formula & symmetry & functional & result \\
\hline
Ag2GeS3 & Cmc21 & r2SCAN & cell volume (24 atoms) 536.8 Å³ \\
R-Nb₂O₅ & - & r2SCAN & volume of the unit cell (14 atoms) 196.4 Å³; volume per atom 14.03 Å³ \\
Sr₅Ca₃Ru₂N₈ & #1 & SevenNet-0 (machine-learned potential) & volume of the unit cell 319.7 Å³; number of atoms in the cell 18 \\
Sb₂O₅ & #14 & r2SCAN & volume of the conventional unit cell (Z = 2) 160.2 Å³ \\
TlCu₅V₃O₁₃ & #2 & r2SCAN+U & unit cell volume 536.4 Å³; number of formula units Z 2; volume per atom 12.19 Å³ \\
K₃VMo₃O₁₃·2H₂O & #12 & r2SCAN & volume of the conventional unit cell (104 atoms) 1364 Å³; volume per atom 13.12 Å³ \\
CoNiB & Ima2 & PET-OMat-S (machine-learned potential) & unit-cell volume (12 atoms) 104.2 Å³ \\
Ag₂PbGeS₂Se₂ & #5 & PET-MAD-S 1.6 (machine-learned potential) & unit cell volume 392.8 Å³; number of atoms in the cell 16; volume per atom 24.55 Å³ \\
Mo₄Ir₅Ge & #4 & r2SCAN & volume of the unit cell (Z = 8) 1197 Å³ \\
PtAlO₂ & #166 & r2SCAN & unit cell volume (hexagonal axes) 124.4 Å³; number of formula units Z 3; volume per atom 10.37 Å³ \\
ordered HgSe₀.₂₅S₀.₇₅ & #6 & rev-vdW-DF2 & cell volume (8 atoms) 203.8 Å³; volume per atom 25.48 Å³ \\
Ni₇GeAs₂ & #139 & MACE-MPA-0 (machine-learned potential) & unit-cell volume 255.6 Å³; number of formula units Z 2 \\